First-principles data

| Crystal | Space group | System | Functional | Remark | Result |
|---|---|---|---|---|---|
| amorphous Al–N (50 at.% Al and 50 at.% N) | - | H-for-N substitution, mean over sites | DFT (r2SCAN) | the same calculation in HSE06 failed its lab check in oxides; a learned potential made the glass | transition level above valence band (+2/+1) 1.41 eV; transition level above valence band (+1/0) 1.15 eV; transition level above valence band (+2/0) 1.28 eV |
| Fe6Pd12Pt | R-3 | - | r2SCAN with spin–orbit coupling | - | orbital moments (spins along c, Pt) 0.137 μB; orbital moments (spins along a, Pt) 0.099 μB |